Calculated properties

At the r2SCAN level, double perovskite Ba₂ZnMoO₆ shows a conventional cell volume of 533.6 Å³ and a number of atoms in the cell of 40.